CrMn2GeC in I4/mcm by DFT (r2SCAN) → energy above the convex hull 60 meV per atom, atomisation energy per atom 4.34 eV per atom, Fermi-level density of states 0.52 per eV per atom, unenhanced Sommerfeld coefficient γ 6.20 mJ/(mol K²), ρ 6.90 g/cm3
Y7Pd2Se2 in Imm2 by DFT (r2SCAN) → energy above the convex hull 22 meV per atom, atomisation energy per atom 4.89 eV per atom, Fermi-level density of states 0.64 per eV per atom, unenhanced Sommerfeld coefficient γ 16.5 mJ/(mol K²), ρ 5.81 g/cm3
La2HfFe9 in R-3m by DFT (r2SCAN) → energy above the convex hull 195 meV per atom, atomisation energy per atom 4.56 eV per atom, Fermi-level density of states 0.77 per eV per atom, unenhanced Sommerfeld coefficient γ 21.7 mJ/(mol K²), ρ 8.43 g/cm3, SOC-corrected formation energy 0.128 eV per atom
KRe7O17(PO4)2 in Cm by DFT (r2SCAN) → energy above the convex hull 8 meV per atom, atomisation energy per atom 5.66 eV per atom, Fermi-level density of states 0.26 per eV per atom, unenhanced Sommerfeld coefficient γ 21.7 mJ/(mol K²), ρ 6.45 g/cm3, SOC-corrected formation energy -1.896 eV per atom
PuPt in Cmcm by DFT (r2SCAN) → energy above the convex hull 0.0 meV per atom, atomisation energy per atom 5.52 eV per atom, Fermi-level density of states 0.85 per eV per atom, unenhanced Sommerfeld coefficient γ 4.02 mJ/(mol K²), ρ 15.74 g/cm3, SOC-corrected formation energy -1.016 eV per atom
Sr2Pt4Ga3Bi in P-4m2 by DFT (r2SCAN) → energy above the convex hull 85 meV per atom, atomisation energy per atom 4.54 eV per atom, Fermi-level density of states 0.38 per eV per atom, unenhanced Sommerfeld coefficient γ 9.1 mJ/(mol K²), ρ 10.79 g/cm3, SOC-corrected formation energy -0.782 eV per atom
Cr2RhIr in Pmm2 by DFT (r2SCAN) → energy above the convex hull 0.0 meV per atom, atomisation energy per atom 5.09 eV per atom, Fermi-level density of states 0.70 per eV per atom, unenhanced Sommerfeld coefficient γ 6.60 mJ/(mol K²), ρ 12.31 g/cm3, SOC-corrected formation energy -0.207 eV per atom
CaPt4Zn4 in P42/nmc by DFT (r2SCAN) → energy above the convex hull 100 meV per atom, atomisation energy per atom 4.04 eV per atom, Fermi-level density of states 0.35 per eV per atom, unenhanced Sommerfeld coefficient γ 7.38 mJ/(mol K²), ρ 11.66 g/cm3, SOC-corrected formation energy -0.602 eV per atom
Ba8Rh3S in R-3m by r2SCAN+rVV10 → energy above the convex hull 39 meV per atom, atomisation energy per atom 3.72 eV per atom, Fermi-level density of states 0.53 per eV per atom, unenhanced Sommerfeld coefficient γ 15.0 mJ/(mol K²), ρ 4.64 g/cm3
FeCo7 in Im-3m by DFT (r2SCAN) → energy above the convex hull 4 meV per atom, atomisation energy per atom 4.77 eV per atom, Fermi-level density of states 0.83 per eV per atom, unenhanced Sommerfeld coefficient γ 15.68 mJ/(mol K²), ρ 8.79 g/cm3
NdCoSi in P4/nmm by DFT (r2SCAN) → energy above the convex hull 0.0 meV per atom, Fermi-level density of states 0.32 per eV per atom, unenhanced Sommerfeld coefficient γ 2.28 mJ/(mol K²), ρ 6.72 g/cm3, net magnetic moment excluding 4f moments 0.00 μB per formula unit
Cu3P in P-3m1 by DFT (r2SCAN) → energy above the convex hull 83 meV per atom, atomisation energy per atom 3.78 eV per atom, Fermi-level density of states 0.11 per eV per atom, unenhanced Sommerfeld coefficient γ 1.08 mJ/(mol K²), ρ 7.39 g/cm3; vs experiment: Cu3P (P63cm): density 7.147 g/cm³
YFe3Ge2 in C2/m by DFT (r2SCAN) → energy above the convex hull 22 meV per atom, atomisation energy per atom 4.69 eV per atom, Fermi-level density of states 0.36 per eV per atom, unenhanced Sommerfeld coefficient γ 5.10 mJ/(mol K²), ρ 6.98 g/cm3
Sc2FeSnSi in C2/m by DFT (r2SCAN) → energy above the convex hull 54 meV per atom, atomisation energy per atom 4.73 eV per atom, Fermi-level density of states 0.48 per eV per atom, unenhanced Sommerfeld coefficient γ 5.60 mJ/(mol K²), ρ 5.22 g/cm3, SOC-corrected formation energy -0.603 eV per atom
Zr2Co2Cu in Immm by DFT (r2SCAN) → energy above the convex hull 87 meV per atom, atomisation energy per atom 5.14 eV per atom, Fermi-level density of states 0.80 per eV per atom, unenhanced Sommerfeld coefficient γ 9.50 mJ/(mol K²), ρ 7.82 g/cm3
Pd4P in Pm by DFT (r2SCAN) → energy above the convex hull 18 meV per atom, atomisation energy per atom 4.37 eV per atom, Fermi-level density of states 0.35 per eV per atom, unenhanced Sommerfeld coefficient γ 4.05 mJ/(mol K²), ρ 10.23 g/cm3; vs experiment: Pd4P (amorphous): density 10.22 g/cm³
Yb4Si2O7S3 in I41/amd by DFT (r2SCAN) → energy above the convex hull 60 meV per atom, atomisation energy per atom 5.77 eV per atom, Fermi-level density of states 0.90 per eV per atom, unenhanced Sommerfeld coefficient γ 34.1 mJ/(mol K²), ρ 6.94 g/cm3, SOC-corrected formation energy -2.896 eV per atom
YIr5Si2 in Immm by DFT (r2SCAN) → energy above the convex hull 89 meV per atom, atomisation energy per atom 6.88 eV per atom, Fermi-level density of states 0.70 per eV per atom, unenhanced Sommerfeld coefficient γ 13.20 mJ/(mol K²), ρ 14.59 g/cm3, SOC-corrected formation energy -0.732 eV per atom
YIrB in P-6m2 by DFT (r2SCAN) → energy above the convex hull 75 meV per atom, atomisation energy per atom 6.57 eV per atom, Fermi-level density of states 0.76 per eV per atom, unenhanced Sommerfeld coefficient γ 5.37 mJ/(mol K²), ρ 9.74 g/cm3, SOC-corrected formation energy -0.752 eV per atom
AgTe3 in Im-3m by r2SCAN+rVV10 → energy above the convex hull 11 meV per atom, atomisation energy per atom 2.69 eV per atom, Fermi-level density of states 0.61 per eV per atom, unenhanced Sommerfeld coefficient γ 5.76 mJ/(mol K²), ρ 7.27 g/cm3, SOC-corrected formation energy -0.017 eV per atom
Hf3Fe8Ge in R3m by DFT (r2SCAN) → energy above the convex hull 91 meV per atom, atomisation energy per atom 5.20 eV per atom, Fermi-level density of states 0.40 per eV per atom, unenhanced Sommerfeld coefficient γ 11.2 mJ/(mol K²), ρ 10.4 g/cm3, SOC-corrected formation energy -0.181 eV per atom
Sc4Zr in I4/m by DFT (r2SCAN) → energy above the convex hull 75 meV per atom, atomisation energy per atom 4.29 eV per atom, Fermi-level density of states 1.23 per eV per atom, unenhanced Sommerfeld coefficient γ 14.55 mJ/(mol K²), ρ 3.68 g/cm3
Cu2ZnGa in Pmmn by DFT (r2SCAN) → energy above the convex hull 23 meV per atom, atomisation energy per atom 3.12 eV per atom, Fermi-level density of states 0.22 per eV per atom, unenhanced Sommerfeld coefficient γ 2.04 mJ/(mol K²), ρ 8.51 g/cm3
Sc3MnSi3 in C2/m by DFT (r2SCAN) → energy above the convex hull 10 meV per atom, atomisation energy per atom 4.97 eV per atom, Fermi-level density of states 0.56 per eV per atom, unenhanced Sommerfeld coefficient γ 9.24 mJ/(mol K²), ρ 3.73 g/cm3
Ba4SbBr3 in P2/c by r2SCAN+rVV10 → energy above the convex hull 29 meV per atom, atomisation energy per atom 3.86 eV per atom, Fermi-level density of states 0.48 per eV per atom, unenhanced Sommerfeld coefficient γ 9.04 mJ/(mol K²), ρ 4.98 g/cm3, SOC-corrected formation energy -1.839 eV per atom
BaPd4Ge in C2/m by DFT (r2SCAN) → energy above the convex hull 78 meV per atom, atomisation energy per atom 4.23 eV per atom, Fermi-level density of states 0.48 per eV per atom, unenhanced Sommerfeld coefficient γ 6.72 mJ/(mol K²), ρ 8.84 g/cm3
La2Pt6GaSi in Pmmn by DFT (r2SCAN) → energy above the convex hull 28 meV per atom, atomisation energy per atom 6.03 eV per atom, Fermi-level density of states 0.46 per eV per atom, unenhanced Sommerfeld coefficient γ 10.9 mJ/(mol K²), ρ 12.88 g/cm3, SOC-corrected formation energy -1.045 eV per atom
La2Au3Al4Si2 in Cmmm by DFT (r2SCAN) → energy above the convex hull 0.0 meV per atom, atomisation energy per atom 4.57 eV per atom, Fermi-level density of states 0.34 per eV per atom, unenhanced Sommerfeld coefficient γ 8.8 mJ/(mol K²), ρ 7.69 g/cm3, SOC-corrected formation energy -0.802 eV per atom
BaLa4Cu4FeO13 in P4/m by r2SCAN+U → energy above the convex hull 0.0 meV per atom, Fermi-level density of states 0.19 per eV per atom, unenhanced Sommerfeld coefficient γ 10.3 mJ/(mol K²), ρ 6.94 g/cm3
Cu2SeF in C2/m by DFT (r2SCAN) → energy above the convex hull 101 meV per atom, atomisation energy per atom 3.50 eV per atom, Fermi-level density of states 0.41 per eV per atom, unenhanced Sommerfeld coefficient γ 3.88 mJ/(mol K²), ρ 6.25 g/cm3
Pd5Zn in Cmmm by DFT (r2SCAN) → energy above the convex hull 4 meV per atom, atomisation energy per atom 3.90 eV per atom, Fermi-level density of states 1.00 per eV per atom, unenhanced Sommerfeld coefficient γ 14.10 mJ/(mol K²), ρ 11.31 g/cm3
Y4Rh in I4/m by DFT (r2SCAN) → energy above the convex hull 70 meV per atom, atomisation energy per atom 4.73 eV per atom, Fermi-level density of states 0.82 per eV per atom, unenhanced Sommerfeld coefficient γ 9.70 mJ/(mol K²), ρ 5.42 g/cm3